| Formula | Symmetry | Theory | Result |
|---|---|---|---|
| Sr2Ag2MnO2Se2 | I4/mmm | SOGGA11 | cell volume (18 atoms) 346.8 Å³ |
| ordered Sc0.25Al0.75N | P-43m, #215 | r2SCAN0 | cell volume (8 atoms) 89.95 Å³ |
| rock-salt strontium selenide | Fm-3m, #225 | DFT (LDA) | volume of the conventional unit cell 230.9 Å³; number of formula units Z 4 |
| W2IrRh5 | Amm2, #38 | BEEF-vdW | volume of the conventional unit cell (Z = 2) 233.0 Å³ |
| germanium-IV | - | DFT (LDA) | unit cell volume 326.1 Å³; number of atoms in the cell 16 |
| Ag2ZnIn | Fmmm, #69 | DFT (r2SCAN) | unit-cell volume (16 atoms) 284.9 Å³ |
| Na2CaRu4P4 | I4/mmm, #139 | DFT (r2SCAN) | volume of the conventional unit cell (Z = 2) 375.5 Å³; volume per atom 17.07 Å³ |
| Sr2Cu5Cd5 | P-6m2, #187 | SevenNet-l3i5 (machine-learned potential) | conventional cell volume 254.7 Å³; number of formula units Z 1 |